Calculated properties

La6Pd13Cd4 [Im-3m] was studied in r2SCAN, quasi-harmonic to first order, at constant pressure, with the electrons' part, if any, where its r2SCAN-calculated heat capacity Cp at 300 K equals 580 J/(mol K). Na$_{7}$AuSc$_{6}$O$_{14}$ (sodium gold scandium oxide) [P-1] was studied in r2SCAN, quasi-harmonic to first order, at constant pressure, with the electrons' part, if any, where its r2SCAN-calculated heat capacity Cp at 300 K equals 577 J/(mol K). Ba2H3Br [P-3m1] was studied in r2SCAN, quasi-harmonic to first order, at constant pressure, where its r2SCAN-calculated heat capacity Cp at 300 K equals 108.6 J/(mol K). NaSnN (sodium tin nitride) [P6$_{3}$mc] was studied in r2SCAN+rVV10, quasi-harmonic to first order, at constant pressure, where its r2SCAN-calculated heat capacity Cp at 300 K equals 65.1 J/(mol K). the Th-Ir-Al compound Th$_{2}$Ir$_{3}$Al$_{9}$ [Cmcm] was studied in r2SCAN, quasi-harmonic to first order, at constant pressure, with the electrons' part, if any, where its r2SCAN-calculated heat capacity Cp at 300 K equals 315 J/(mol K). When NbC (Fm-3m) is measured, the heat capacity is 36.74 J/(mol K) (296.11 K). Within r2SCAN+rVV10, quasi-harmonic to first order, at constant pressure, with the electrons' part, if any, cubic columbium carbide (NbC) is found to have a r2SCAN-calculated heat capacity Cp at 300 K of 38.2 J/(mol K). Within r2SCAN, quasi-harmonic to first order, at constant pressure, NpS$_{2}$ (neptunium sulfide) [Fm-3m] is found to have a r2SCAN-calculated heat capacity Cp at 300 K of 71.1 J/(mol K). La$_{2}$ThBe$_{3}$Si$_{3}$ (lanthanum thorium beryllium silicide) [P6$_{3}$/mcm] was studied in r2SCAN+rVV10, quasi-harmonic to first order, at constant pressure, with the electrons' part, if any, where its r2SCAN-calculated heat capacity Cp at 300 K equals 196.2 J/(mol K). Within r2SCAN, quasi-harmonic to first order, at constant pressure, with the electrons' part, if any, Ca4TiGe3N8 [P-4] is found to have a r2SCAN-calculated heat capacity Cp at 300 K of 301 J/(mol K). the Na-Pd-In compound NaPd$_{2}$In [I4/mmm] was studied in r2SCAN, quasi-harmonic to first order, at constant pressure, with the electrons' part, if any, where its r2SCAN-calculated heat capacity Cp at 300 K equals 100.4 J/(mol K). Fe4ZnB4 [Immm] was studied in r2SCAN, quasi-harmonic to first order, at constant pressure, with the electrons' part, if any, where its r2SCAN-calculated heat capacity Cp at 300 K equals 171.0 J/(mol K). aluminium tetraoxycarbide (Al$_{4}$CO$_{4}$) [Cmc2$_{1}$] was studied in r2SCAN, quasi-harmonic to first order, at constant pressure, with the electrons' part, if any, where its r2SCAN-calculated heat capacity Cp at 300 K equals 142.2 J/(mol K).